{"compound": "Ir3Mn2Rh3", "space_group": "Pmmm, No. 47", "method": "r2SCAN meta-GGA", "EFG tensor eigenvalue V_zz for Mn [×10²¹ V/m²]": -1.02, "η of the EFG at Mn": 0.63, "Mn quadrupolar coupling magnitude [MHz]": 8.12, "highest NQR transition frequency for Mn [MHz]": 2.28}
{"compound": "KYGe2", "space_group": "Cmcm", "system": "no spin", "method": "r2SCAN meta-GGA", "mass density [g/cm3]": 3.98, "cohesive energy of the solid [eV/atom]": 3.69, "N(E_F) [per eV per atom]": 0.719}
{"compound": "NaAuF4 (sodium tetrafluoroaurate(III))", "space_group": "I4/mcm, No. 140", "method": "r2SCAN with spin–orbit coupling", "valence-band spin-splitting energy [meV]": 0.00, "spin-splitting parameter α of the valence band [eV Å]": 0.00, "spin-orbit-induced spin splitting in the conduction band [meV]": 0.00, "spin-splitting strength α in the conduction band [eV Å]": 0.00}
{"compound": "CaNiSn3", "space_group": "I4mm, No. 107", "method": "DFT (PBEsol)", "electron-phonon resistivity at 300 K [μΩ cm]": 24.3}
{"compound": "SrV4O10", "space_group": "P-1", "method": "r2SCAN+U and HSE06", "optical permittivity ε_opt": 4.49, "ε_ion": 7.86, "refractive index": 2.12, "n_max − n_min": 0.370, "sub-bandgap reflectance": 0.129, "electronic polarizability volume [Å³ per formula unit]": 24.7}
{"compound": "FRaSe", "space_group": "C2/m, No. 12", "method": "r2SCAN+rVV10", "selenium 4p occupation number per atom": 4.8, "Se 4p-band center vs. VBM (occupied states) [eV]": -1.88, "fluorine 2p occupation number per atom": 5.8, "F 2p-band center vs. VBM (occupied states) [eV]": -4.48}
{"compound": "O4Sr2U", "space_group": "Pbam, No. 55", "method": "r2SCAN+U shifted to the HSE06 gap", "refractive index along the a axis at 589 nm": 2.03, "refractive index along the b axis at 589 nm": 1.98, "refractive index along the c axis at 589 nm": 2.18}
{"compound": "AlLi5S4", "space_group": "Pmmn, No. 59", "method": "r2SCAN meta-GGA", "⟨V_Bader⟩(Li) [Å³]": 3.7, "⟨V_Bader⟩(Al) [Å³]": 5.0, "⟨V_Bader⟩(S) [Å³]": 38.9}
{"compound": "CeB4 (cerium tetraboride)", "space_group": "P4/mbm, No. 127", "method": "r2SCAN meta-GGA", "reflectance at 450 nm [%]": 53, "reflectance at 550 nm [%]": 57, "reflectance at 633 nm [%]": 49, "reflectance at 650 nm [%]": 46}
{"compound": "AuNi9Ta2", "space_group": "P4/mmm, No. 123", "method": "r2SCAN meta-GGA", "η of the EFG at Ta": 0.00}
{"compound": "Br5Cs2HfI", "space_group": "I4mm, No. 107", "method": "r2SCAN+rVV10", "calculated smallest direct gap including spin–orbit coupling (SOC) [eV]": 2.73}
{"compound": "Hf2LaN3", "space_group": "P-3m1, No. 164", "method": "r2SCAN meta-GGA", "wavelength at the reflectance minimum [nm]": 450, "minimum reflectance of the dip [%]": 8}
{"compound": "GeVO4", "space_group": "Cmmm", "system": "(100) surface, ending in O over GeVO2", "method": "r2SCAN+U", "displacement of surface oxygen atoms away from the middle of the slab [Å]": -0.04}
{"compound": "KTcO(AsO4)", "space_group": "P-1", "method": "r2SCAN meta-GGA", "magnetic moment [μB per atom]": 0.00}
{"compound": "CeBr2F", "space_group": "R3m", "method": "HSE06 hybrid DFT", "calculated smallest valence-to-conduction band separation at the same k-point [eV]": 4.38}
{"compound": "Na6CeO5", "space_group": "Cmcm", "method": "r2SCAN meta-GGA", "modulus of rigidity [GPa]": 28, "E [GPa]": 73}
{"compound": "alpha-quartz SiO2", "space_group": "P3221", "system": "Hf on Si's site next to interstitial F", "method": "r2SCAN meta-GGA", "remark": "Hf_Si–F_i(+1) can rearrange into a lower defect; the host may rearrange around Hf_Si–F_i(0); Hf_Si–F_i can rearrange into a lower defect; the host may rearrange around Hf_Si–F_i(+1)", "donor level (+/0) above E_v [eV]": -0.30}
{"compound": "Fe2O9PdSr3", "space_group": "P-3m1, No. 164", "method": "r2SCAN+U", "modulus of rigidity [GPa]": 86.4, "E [GPa]": 219, "negative ratio of transverse to axial strain": 0.27, "mass density [g/cm3]": 5.91, "bulk modulus under hydrostatic loading [GPa]": 158, "universal anisotropy index (5G_V/G_R + K_V/K_R − 6)": 0.03}
{"compound": "HfLaSn3", "space_group": "P6_3/mmc, No. 194", "method": "r2SCAN meta-GGA", "Hf quadrupolar coupling magnitude [MHz]": 1562, "highest NQR transition frequency for Hf [MHz]": 335, "EFG tensor eigenvalue V_zz for Sn [×10²¹ V/m²]": 6.82, "η of the EFG at Sn": 1}
{"compound": "Bi2F8Ni", "space_group": "C2/m, No. 12", "method": "r2SCAN+U+rVV10", "calculated smallest valence-to-conduction band separation at the same k-point [eV]": 4.39, "calculated E_g (with SOC) [eV]": 4.02}
{"compound": "amorphous In0.9Si0.1O1.55", "method": "r2SCAN+rVV10", "remark": "a learned potential made the glass", "ρ [g/cm3]": 6.469, "E [GPa]": 102.355, "⟨CN_cation⟩": 5.446, "mean bond length [Å]": 2.120, "E_form [eV/atom]": -1.914}
{"compound": "TaV2C3", "space_group": "P-6m2", "method": "SevenNet-l3i5 (machine-learned potential)", "wavenumber of the lowest-lying optical phonon at the Brillouin zone centre (negative if imaginary) [cm⁻¹]": 68.36}
{"compound": "RbNaPuCl6", "space_group": "P-31c", "method": "r2SCAN+rVV10", "ratio of bulk modulus to shear modulus": 2.84, "longitudinal wave velocity [km s⁻¹]": 2.37, "shear wave velocity [km s⁻¹]": 1.16, "average sound velocity [km s⁻¹]": 1.30, "Θ_D [K]": 122, "κ_ph,min [W m-1 K-1]": 0.26}
{"compound": "chalcopyrite CuAlS2", "space_group": "I-42d", "method": "optB86b-vdW", "E_f [eV/atom]": -0.88}
{"compound": "Co4Nb5W", "space_group": "P4/mmm, No. 123", "method": "r2SCAN meta-GGA", "density of electronic states g(E) within roughly 0.2 eV on either side of the Fermi level [states/eV per atom]": 1.044}
{"compound": "InMgS4V", "space_group": "Imma, No. 74", "method": "r2SCAN meta-GGA", "magnetic moment [μB per atom]": 0.00}
{"compound": "Sc2Th", "space_group": "R-3m, No. 166", "method": "r2SCAN meta-GGA", "thorium 6d occupation number per atom": 3.3, "normalized first moment of the occupied Th 6d projected density of states about E_F [eV]": -1.56, "thorium 5f occupation number per atom": 0.5, "normalized first moment of the occupied Th 5f projected density of states about E_F [eV]": -0.71, "scandium 3d occupation number per atom": 1.7, "normalized first moment of the occupied Sc 3d projected density of states about E_F [eV]": -0.88}
{"compound": "CoFe6Ge", "space_group": "R-3m, No. 166", "system": "(0001) face", "method": "r2SCAN meta-GGA", "r2SCAN-calculated oxygen adsorption energy ΔE_O [eV]": -0.617}
{"compound": "Co2IrNb4Se12", "space_group": "C2/m", "method": "r2SCAN+rVV10", "worst-axis resistivity scaling figure of merit ρ_0 × λ [×10⁻¹⁶ Ω m²]": 869}
{"compound": "AlPd2", "space_group": "C2/m, No. 12", "method": "optB86b-vdW", "remark": "doubtful: it includes the strain energy of another functional's geometry", "E_f [eV/atom]": -0.76}
{"compound": "C4H10CaN2O10", "space_group": "C2/c, No. 15", "method": "r2SCAN+rVV10", "hydrogen 1s occupation number per atom": 0.6, "H 1s-band center vs. VBM (occupied states) [eV]": -5.08}
{"compound": "Al3NiSr", "space_group": "Pnma, No. 62", "method": "r2SCAN meta-GGA", "⟨q_Bader⟩(Sr) [e]": 1.21, "⟨q_Bader⟩(Ni) [e]": -3.11, "⟨q_Bader⟩(Al) [e]": 0.63}